Computed values

## AgAuGa2Se4 [I-4], +0.75% [100] uniaxial strain
GGA-PBEsol results
volume: 24.5 Å³/atom

## Mn5Si3-type Y5Si3
r²SCANh results
volume: 24.7 Å³/atom

## CrSeO6 [P4/mmm]
LAK results
volume: 11.6 Å³/atom

## OsSiS [Pmn21]
r²SCAN+rVV10 results
volume: 15.2 Å³/atom

## TaNbInSi [P-3m1]
GGA-PBEsol results
volume: 18.8 Å³/atom

## TiAl4 [I4/m]
r²SCAN results
volume: 15.9 Å³/atom

## MgPd3Ga [Cmcm]
r²SCAN results
volume: 14.8 Å³/atom

## NaAcFeH6 [P3m1]
mBEEF results
volume: 10.5 Å³/atom